DFT results

[r²SCAN+rVV10] Y₃AsTe₂ (space group C2/m): Fermi-level DOS including spin-orbit effects = 0.40 per eV per atom
[r2SCAN] Sr3LaWN5 (space group P21/m): heat of formation = -1.2 eV atom⁻¹
[r2SCAN] YCN₂F (space group P2₁/m), at 300 K: 100 × F_cubic/F_harmonic at classical thermal displacements = 14, percent of heat-carrying phonon scattering due to four-phonon processes = 7, percentage contribution of tunneling to thermal conductivity = 5
[r²SCAN+rVV10] Ba₂OTe (space group P4/nmm), at 300 K: phonon frequency below which 50% of the heat is carried = 47 cm⁻¹, phonon frequency below which 90% of the heat is carried = 109 cm⁻¹